compound & symmetry & system & method & remark & result & measured \\
\hline
CuMn2SnCl8 & P2/m & - & r2SCAN+U & - & average volume per atom 24.0 Å3/atom & - \\
O32 Rh1 V8 Y7 (102) surface & I-4 & - & DFT-r2SCAN & may be polar & surface energy per unit area 0.92 J/m^2 & - \\
Cs2CuSbCl6 & Fm-3m & - & DFT-HSE06 & - & theoretical band-gap energy 1.66 eV & Cs2CuSbCl6 (double perovskite, Fm-3m): optical gap = 1.5 eV (film, 298 K, direct, UV-Vis Tauc plot) \\
Ag1 Ca1 Sr1 & C2/m & - & DFT-r2SCAN & - & ε_1 at 633 nm -9.8; imaginary dielectric function ε_2(633 nm) 5.4 & - \\
Cl2 F1 Hg1 Rb1 & P2₁/m & - & r2SCAN+rVV10 shifted to the HSE06 gap & - & n_∞ 1.77; ε_∞ 3.15; refractive index at 589 nm 1.81; double refraction at long wavelengths 0.113; birefringence at 589 nm 0.121; Abbe number 28 & - \\
Ti3PS3 & I4132 & - & DFT-r2SCAN & - & unscreened Drude plasma energy 0.97 eV; lowest volume plasmon energy E_p 20.81 eV; fraction of incident sunlight absorbed by an opaque specimen 52 %; T_vis of a 10 nm film 41 %; mean ε2 over 800–2500 nm (interband only, no Drude term) 33 & - \\
C22H22CoN4O6 & P-1 & - & r2SCAN+rVV10 & - & in-plane electron effective mass 5.6 m0; n-type DOS effective mass 7.7 m0; conduction band effective density of states N_c at 300 K 5.4e+20 cm^-3; energy separation to the next conduction band of the same spin 0.20 eV; absolute energy difference between the majority- and minority-spin conduction band edges 0.03 eV; hole effective mass m_p* 14 m0 & - \\
Ga1 V1 & Cmcm & - & DFT-PBEsol & - & density of states N(E) averaged over approximately E_F ± 0.2 eV 0.588 states/eV per atom; Fermi velocity averaged over the Fermi surface 2.895 10⁵ m/s & - \\
Ba5 Bi2 Si1 & Pnma & - & r2SCAN+rVV10 & - & average Ba Bader charge 1.16 e; average Si Bader charge -2.09 e; average Bi Bader charge -1.86 e & - \\
HfTi4VN6 & P3m1 & - & DFT (LDA) & doubtful: it includes the strain energy of another functional's geometry & E_form -2.03 eV atom⁻¹ & - \\
Cl12 Cs4 Sb1 Tl1 & I4₁/amd & - & r2SCAN+rVV10 & - & V_zz(Sb) 0.196 ×10²¹ V/m²; (V_xx − V_yy)/V_zz at the Sb site 0.00; modulus of the antimony nuclear quadrupole coupling e²Qq/h 2.57 MHz; highest NQR transition frequency for Sb 0.772 MHz & - \\
Al3 Ge2 Pt1 Y3 & P-62m & - & DFT-r2SCAN & - & elastic constant C11 141 GPa; elastic constant C12 72.2 GPa; elastic constant C13 64.9 GPa; elastic constant C33 202 GPa; elastic constant C44 93.4 GPa & - \\
Bi3 Ga1 Hf2 & P-4m2 & -3% (001) biaxial strain & DFT-PBEsol & - & minimum optical phonon frequency ω_min at the Γ point (imaginary modes negative) 65.05 cm⁻¹ & - \\
MnPO₄ (manganese(III) phosphate) & P-1 & - & r2SCAN+U & - & elastic constant C24 0.6 GPa; elastic constant C25 0.4 GPa; elastic constant C26 -51.0 GPa; elastic constant C34 17.0 GPa; elastic constant C35 22.6 GPa; elastic constant C36 -28.7 GPa & - \\
La3 Mg3 Pd1 Pt2 & P-62m & +1% (0001) biaxial strain & DFT-HSE06 & - & theoretical band-gap energy 0.00 eV & - \\
Cd1 Ge1 P1 Sb1 & I2₁2₁2₁ & lattice parameters set to CdGePAs values & DFT-r2SCAN & - & minimum optical phonon frequency ω_min at the Γ point (imaginary modes negative) 18.96 cm⁻¹ & - \\